Computed values

Within r²SCAN, Y2GeO5 (space group C2/c) is found to have a dω_max/dP of 6.2 cm-1/GPa, a Grüneisen parameter of the highest-frequency mode of 0.60 and a bulk modulus (K) of 79 GPa.